First-principles data

formula & symmetry & case & method & result \\
\hline
YPd5Sn & P4/mmm & neutral antisite Y on the Sn sublattice, supercell size: 28 atoms & PBEsol & density of states within about 0.4 eV of the Fermi level 0.274 states/eV per atom \\
Li4TaNb3O12 & R3 & antisite Li on the Nb sublattice, Wyckoff position 3a (0, 0, 0.11) & HSE06 & transition level above valence band (+1/0) 1.81 eV; transition level below conduction band (+1/0) 3.30 eV; transition level above valence band (0/-4) 2.13 eV; transition level below conduction band (0/-4) 2.98 eV \\